Calculated properties

[r2SCAN] CoPd2 in Immm: maximum on-site magnetic moment = 2.28 μB, Js = 0.77 T, abs(P(EF)) = 59 %, E(lowest non-FM order) − E(FM) = 70 meV per magnetic atom